Calculated properties

HfSiO$_4$ in No. 216; AM05; cell volume 554.6 Å³; number of atoms in the cell 24
AuGa3As2Se2 in P-4m2; DFT-PBEsol; volume of the conventional unit cell (8 atoms) 188.0 Å³; volume per atom 23.50 Å³
YbNi2H6 in P6/mmm; DFT-r2SCAN; unit cell volume 67.68 Å³; number of formula units Z 1
VTiNbO6 in Cm; DFT-PBE; conventional cell volume 211.1 Å³; number of formula units Z 2
GaB$_2$P$_3$ in No. 156; MACE-MPA-0 (machine-learned potential); unit cell volume (Z = 2) 170.7 Å³
LiBeAs in P4/nmm; PET-OMAD-S (machine-learned potential); volume of the unit cell 84.62 Å³; number of formula units Z 2
HfGeTi$_2$O$_8$ in No. 89; MACE-MPA-0 (machine-learned potential); unit-cell volume (12 atoms) 120.1 Å³
Fr$_5$HF$_4$ in No. 87; DFT-PBEsol; volume of the unit cell (Z = 2) 578.1 Å³; volume per atom 28.90 Å³
YbCoH3 in Pm-3m; DFT-r2SCAN; unit cell volume 43.10 Å³; number of formula units Z 1; volume per atom 8.620 Å³
Na$_2$CdGeO$_4$ in No. 121; DFT-r2SCAN; volume of the conventional unit cell 229.8 Å³; number of formula units Z 2
SnCl3 in C2/m; rVV10; cell volume V (Z = 4) 534.1 Å³; volume per atom 33.38 Å³
In3Ga2P3Sb2 in Imm2; DFT-r2SCAN; unit cell volume 536.7 Å³; number of atoms in the cell 20
CaAgSb in No. 187; DFT-r2SCAN; unit cell volume 234.4 Å³; number of formula units Z 3; volume per atom 26.04 Å³
SrHgAsBr in Pmm2; DFT-PBE; unit-cell volume 131.2 Å³; number of atoms in the cell 4
WMoSe$_2$S$_2$ in No. 187; HSE06+D3; volume of the conventional unit cell 106.4 Å³; number of formula units Z 1; volume per atom 17.73 Å³
Y4GaSi3 in Cm; DFT-r2SCAN; cell volume 356.1 Å³; number of atoms in the cell 16; volume per atom 22.26 Å³